r²SCAN gives the CuAg3O2(11-20) surface (#166) (terminated by a half-occupied layer of Ag over AgCuO2) a mean tensile surface stress (τ11 + τ22)/2 of -0.3 N/m. r²SCAN gives Sc2C (#164) a phonon contribution to the Helmholtz free energy (T = 50 K) of 56 meV/atom, a phonon contribution to the Helmholtz free energy (T = 100 K) of 55 meV/atom, a phonon contribution to the Helmholtz free energy (T = 200 K) of 45 meV/atom, a phonon contribution to the Helmholtz free energy (T = 298 K) of 28 meV/atom, a phonon contribution to the Helmholtz free energy (T = 600 K) of -64 meV/atom and a phonon contribution to the Helmholtz free energy (T = 1000 K) of -242 meV/atom. r²SCAN+U shifted to the HSE06 gap predicts that K2NiF4-type CrSr2O4 has a theoretical blueshift of the absorption onset from the bandgap of 0.31 eV, a direct absorption onset at α = 10 μm⁻¹ of 3.23 eV, an α_dir(589 nm) of 0.00 per μm and an ideal PCE at 0.5 μm absorber thickness (direct transitions only) of 6.6 %. r²SCAN gives a neutral tantalum-site vacancy in C40 TaSi2 (Ta-rich chemical potentials) a defect formation energy (no ionic relaxation) of 4.09 eV and a net moment change of 0.0 μB. GGA-PBEsol predicts that Al4ZrHf (#216) has a bulk modulus B of 122 GPa. r²SCAN with HSE06 band edges gives a zirconium-site vacancy in perovskite ZrCaS3 a trap level Et − Ev (4+/2+) of 0.38 eV, a trap depth Ec − Et (4+/2+) of 1.65 eV, a trap level Et − Ev (2+/0) of 0.59 eV, a trap depth Ec − Et (2+/0) of 1.44 eV, a trap level Et − Ev (0/4-) of 1.11 eV and a trap depth Ec − Et (0/4-) of 0.91 eV. r²SCAN gives Y2ScCBi (#123) a theoretical band gap in the presence of spin-orbit coupling of 0.00 eV. r²SCAN+rVV10 predicts that a neutral La vacancy in La2Sb (I4/mmm) (site 4c at 0 0.5 0, La-rich) has a defect formation energy (no ionic relaxation) of 1.05 eV and a net moment change of -3.8 μB. HISS gives the Cu4Pt5W(110) surface (#123) (3.9 Å slab) a workfunction of 5.08 eV. MACE-MPA-0 (machine-learned potential) predicts that Zn2Pt2Ba (#139) has a frequency of the lowest Γ-point optical mode (negative values denote imaginary frequencies) of 60.31 cm⁻¹. PET-OMat-S (machine-learned potential) gives Al2Pd4TiHf (#187) an elastic stiffness constant C44 of 32.31 GPa, a VRH Poisson's ratio of 0.356, a longitudinal wave speed cL in a polycrystal of 4.871 km/s, a transverse sound velocity vt of the polycrystalline aggregate of 2.303 km/s and a Debye temperature (elastic) of 302.4 K. GGA-PBEsol gives GaAg3Ca (#107) (in the SrAg3Ga lattice) an electronic density of states near the Fermi level (within about 0.2 eV) of 0.447 states/eV per atom, a direction-averaged Drude plasma frequency of 5.378 eV, a ħω_p,ab of 5.717 eV, a c-axis Drude plasma frequency of 4.628 eV, a direction-averaged resistivity scaling figure of merit (ρ0λ) of 13.39 10⁻¹⁶ Ω m² and a basal-plane ρλ of 11.79 10⁻¹⁶ Ω m². GGA-PBEsol predicts that GaCaBa (#107) has a direction-averaged resistivity scaling figure of merit (ρ0λ) of 20.06 10⁻¹⁶ Ω m², a basal-plane ρλ of 17.07 10⁻¹⁶ Ω m², a ρ0λ along c of 30.87 10⁻¹⁶ Ω m², a VRH Poisson's ratio of 0.242, a longitudinal wave speed cL in a polycrystal of 3.162 km/s and a transverse sound velocity vt of the polycrystalline aggregate of 1.846 km/s. r²SCAN predicts that AgMg3Ca6 (#11) has an electric field gradient Vzz at Ag of -3.48 ×10²¹ V/m² and an electric field gradient asymmetry η at the silver nucleus of 0.22. r²SCAN gives Pt3ZrMg2 (#123) a product of resistivity and electron mean free path along the least favourable axis of 17.7 ×10⁻¹⁶ Ω m². RPBE predicts that the TiLi2As2(0001) surface (#164) (slab: large) has a H adsorption energy (RPBE) of 0.53 eV, a ΔE_ads(CO) at the RPBE level of -0.19 eV and a RPBE ΔΔE_ads (H − CO) of 0.71 eV.